Mg₂CdO₃ (#9) by r²SCAN → electron band mass 0.33 m_0